Computed values

According to r2SCAN, Ca4PNSe in Cmcm has a Bader partial charge averaged over Ca sites of 1.43 e, a Bader partial charge averaged over P sites of -2.13 e, a Bader partial charge averaged over N sites of -2.01 e and a Bader partial charge averaged over Se sites of -1.58 e.
According to r2SCAN, magnesium metastannate in R3c has a formation energy from the elements of -2.31 eV/atom.
At the r²SCAN with HSE06 band edges level, the point defect v_O in BaCl2·H2O in Pnma (growth conditions giving the lowest defect formation energy) (remark: further charges may be stable) shows a defect formation energy with EF halfway between the VBM and CBM of 1.70 eV.
According to r²SCAN+rVV10, C14H20N2O4 in C2/c has an energy separation ΔE to the next valence band of 0.00 eV.
According to r²SCAN+U shifted to the HSE06 gap, Sr2ZrVO6 in P-1 has a refractive index at 589 nm in a direction 36° from the b axis of 2.16, a refractive index along c* at a wavelength of 589 nm of 2.19 and a refractive index for 589 nm light polarised at an angle of 37° to the a-axis of 2.26.
At the r²SCAN+rVV10 level, trigonal Ba3MgNb2O9(11-20) on cubic GaAs(110) shows an interfacial work of separation of 0.95 J m-2, a shortest nearest-neighbor distance across the interface of 1.95 Å and an interface dipole potential of -1.55 eV.
According to r²SCAN+rVV10, K3YU2Te6 in C2/m has a total magnetic moment per atom of 0.50 μB/atom.
According to r²SCAN+rVV10, Li2SnSe3·7H2O in P-1 has an average volume per atom of 11.9 Å3/atom.
At the r²SCAN+U level, Cu9Ti2O6(B2O5)2(BO3)2 in P-1 shows an E_hull of 37 meV atom⁻¹ and a ρ of 4.22 g/cm^3.
According to r2SCAN, Sc2Nb3C4 in C2/m has a minimum niobium–carbon bond distance d_min of 2.12 Å and a minimum scandium–carbon bond distance d_min of 2.24 Å.
According to HSE06, the point defect Nb_Li in lithium hexachloroniobate in R-3 (remark: The perfect crystal gains by a distortion that a defect or a carrier set off in another calculation, so it is probably unstable at 0 K, and these numbers are for the undistorted form) has a (3+/4+) CTL above the VBM of 2.08 eV, a (3+/4+) CTL below the CBM of 1.05 eV, a (2+/3+) CTL above the VBM of 2.51 eV and a (2+/3+) CTL below the CBM of 0.62 eV.
At the PBEsol level, Ag2Al in I4/mmm shows a density of electronic states g(E) within roughly 0.2 eV on either side of the Fermi level of 0.216 states/eV per atom, a mean Fermi speed of 12.07 10⁵ m/s, an elastic stiffness c11 of 120.3 GPa, an elastic stiffness c12 of 120.6 GPa, an elastic stiffness c13 of 104.3 GPa and an elastic stiffness c33 of 151.2 GPa.
According to r²SCAN shifted to the HSE06 gap+SOC, yttrium oxyiodide in P4/nmm has an optical absorption edge at 1 μm⁻¹ (direct transitions only) of 4.85 eV, a calculated offset of the absorption onset above the band gap of 0.66 eV, an optical absorption edge at 10 μm⁻¹ (direct transitions only) of 5.16 eV, a coefficient of direct absorption for 589 nm light of 0.00 per μm and a maximum theoretical PV efficiency for a 0.5-micrometer-thick absorber (direct absorption only) of 0.0 %.
According to r²SCAN+rVV10, P63mc CdS(11-20) on Ibam Ba2ZnAs2(010) has an interfacial work of separation of 0.962 J m-2, a shortest nearest-neighbor distance across the interface of 2.79 Å and an interface dipole potential of 2.92 eV.
According to r²SCAN+U, BaMoSbO6 in P312 has an average volume per atom of 15.7 Å3/atom.
According to DD-RSH-CAM, the point defect Be_i in beta-beryllium oxide (remark: further charges may be stable) has a (+/2+) CTL above the VBM of 8.26 eV, a (+/2+) CTL below the CBM of 3.08 eV, a (0/+) CTL above the VBM of 8.30 eV, a donor ionization energy (0/+) of 3.04 eV, a (2−/0) CTL above the VBM of 9.26 eV and a (2−/0) CTL below the CBM of 2.08 eV.
According to r2SCAN, ErTaO4 in C2/c (at 600 K) has a phonon thermal conductivity (κph) of 3.2 W/m·K, an isotopically pure lattice thermal conductivity of 3.2 W/m·K, a phonon thermal conductivity κph in grains of size 100 nm of 2.7 W/m·K, a phonon thermal diffusivity Dph of 1.0 mm²/s, a CV per unit volume of 3.19 MJ/(m³ K) and a heat-capacity-weighted phonon–phonon linewidth in per cent of frequency of 4.7.
According to r²SCAN+rVV10, Cs4GeS4 in P42/nmc has an E_hull of 16 meV atom⁻¹, a cohesive energy per atom of 3.44 eV/atom and a ρ of 3.78 g/cm^3.
At the r²SCAN+rVV10 level, Lu(ClO4)3·3H2O in P-1 shows a Bader partial charge averaged over Lu sites of 2.36 e, a Bader partial charge averaged over H sites of 0.65 e, a Bader partial charge averaged over Cl sites of 3.38 e and a Bader partial charge averaged over O sites of -1.10 e.
At the PBEsol level, Cl substituting for F in Li4HF3 in Pm-3m (1 in 12) shows an energy of substitution of 3.28 eV.
At the r2SCAN level, Hf2MnFe in Fm-3m shows a 11 component of the elastic stiffness tensor in Voigt notation of 132 GPa, a 12 component of the elastic stiffness tensor in Voigt notation of 73.1 GPa and a 44 component of the elastic stiffness tensor in Voigt notation of 47.0 GPa.
According to r²SCAN+U, RbCrF6 in R-3 has an E_hull of 0.0 meV atom⁻¹ and a ρ of 3.49 g/cm^3.
According to r²SCAN+rVV10, Bi2Sb2Te3Se3 in R3m (temperature: 300 K) has a median free path ℓ of the phonons that carry heat of 26 nm, a median phonon group velocity (heat-carrying modes) of 1.4 km s⁻¹ and a median τ of heat-carrying phonons of 18 ps.
According to r2SCAN, Na4Si2S5 in P-1 has an average volume per atom of 21.3 Å3/atom.
At the HSE06 level, the (010) surface of Pd(SO4)2 in C2/m (ending in 2 O over PdS2O4, from the bulk band edges) shows a surface ionization potential of 9.47 eV.
At the r2SCAN level, FeSi-type ruthenium monosilicide in P213 shows a Bader partial charge averaged over Ru sites of -0.78 e and a Bader partial charge averaged over Si sites of 0.78 e.
At the r²SCAN+U shifted to the HSE06 gap level, Sr3Fe2IrO9 in C2/m shows a refractive index n (λ → ∞) of 2.68, an ion-clamped dielectric constant of 7.18, a refractive index at 589 nm of 2.47, a long-wavelength refractive-index anisotropy of 0.139, a birefringence (λ = 589 nm) of 0.948 and an optical absorption edge at 1 μm⁻¹ (direct transitions only) of 1.09 eV.
At the r2SCAN level, Cd24Zn7WO32 in Cm shows a total magnetic moment per atom of 0.00 μB/atom.
According to r²SCAN+rVV10, VP2H8Br6 in I4/m has a m(V) of 1.03 μB.
According to HSE06, Rb2OsI2Br4 in Fmmm has a calculated minimum direct band gap of 1.36 eV.
According to r²SCAN+rVV10, Pm-3m TiRu(100) on I4/mmm PbF4(001) (remark: this method failed a lab check: work of separation) has an interfacial work of separation of 7.85 J m-2.
According to r²SCAN+U, Sr2FeSnO6 in P4/mmm has a real dielectric function ε1(633 nm) of 2.9 and an imaginary permittivity ε″ at 633 nm of 1.8.